Al5P2BiSb2 (R3m) by PBEsol => enthalpy of formation -0.16 eV per atom
SrSn₃ (P3̄m1), non-spin-polarized by r²SCAN+rVV10 => enthalpy of formation -0.44 eV per atom
Y₂Pt₂In₃ (C2/m) by r2SCAN => enthalpy of formation -0.91 eV per atom
Zr3SeS2 (R32) by PET-OMAD-S (machine-learned potential) => enthalpy of formation -1.68 eV per atom
BaPtIrSi2 (I-4m2) by r2SCAN => enthalpy of formation -0.86 eV per atom
ZnAl₄ (I4/m) by r2SCAN => enthalpy of formation 0.03 eV per atom
Hf4BP3 (Pm-3m) by AM05 => enthalpy of formation -1.13 eV per atom
ordered PbSnS₀.₅Te₁.₂₅Se₀.₂₅ (P2/m) by r2SCAN => enthalpy of formation -0.43 eV per atom
ordered In₀.₈Al₀.₂N (I4̄m2) by r2SCAN => enthalpy of formation -0.35 eV per atom
ScPd5Ga2 (I4/mmm) by r2SCAN => enthalpy of formation -0.78 eV per atom
Ga₂Po₅ (I4/m) by r²SCAN+rVV10 => enthalpy of formation -0.17 eV per atom
CoZn3 (I4/mmm) by r2SCAN => enthalpy of formation -0.03 eV per atom
SrIrAs₂ (R3̄m) by r2SCAN => enthalpy of formation -0.77 eV per atom
C15 PrFe₂ (Fd3̄m) by r2SCAN => enthalpy of formation 0.22 eV per atom
CaCu₂In (Fm3̄m) by r²SCAN-L => enthalpy of formation -0.14 eV per atom
BaNi₂Ga₂ (P2₁/c) by r2SCAN => enthalpy of formation -0.39 eV per atom
PbZnSbF (P4/nmm) by vdW-DF-C09 => enthalpy of formation -0.90 eV per atom
Hf2Zr2S5Te3 (Pm) by rev-vdW-DF2 => enthalpy of formation -1.39 eV per atom
CaGa (Cmcm) by r2SCAN => enthalpy of formation -0.54 eV per atom
Pd₈CuAgIn₆ (I4/mmm) by PBEsol => enthalpy of formation -0.44 eV per atom
ScPo (P6₃/mmc) by r2SCAN => enthalpy of formation -0.95 eV per atom
ordered AgSn₀.₅Ge₀.₅Br₃ (R3) by r²SCAN+SOC => enthalpy of formation -0.69 eV per atom
Au2InSn (P-3m1), 2 + 2 superlattice by HSE06 => enthalpy of formation -0.20 eV per atom
ordered PdTe₀.₅SeS₀.₅ (P2₁) by MS-PBEl (remark: doubtful: it includes the strain energy of another functional's geometry) => enthalpy of formation -0.20 eV per atom